Computed values

| Compound | Space group | Method | Result |
|---|---|---|---|
| NiGeO3 | R-3 | r²SCAN | unit cell volume (hexagonal axes, Z = 6) 288.6 Å³ |
| AlSc4N5 | I4/m | PET-OMat-S (machine-learned potential) | unit cell volume 220.0 Å³; number of formula units Z 2 |